{"compound": "V2P", "space_group": "Pnma", "method": "r2SCAN", "a-axis CTE at room temperature [×10⁻⁶ K⁻¹]": 13.3, "thermal expansion coefficient along the b axis at room temperature [×10⁻⁶ K⁻¹]": 7.6, "coefficient of thermal expansion (CTE) in the c direction at room temperature [×10⁻⁶ K⁻¹]": 3.3}
{"compound": "Co3Cr on amorphous HfO2", "method": "r²SCAN with HSE06 band edges", "remark": "a learned potential made the glass; doubtful", "hole barrier height [eV]": 3.573}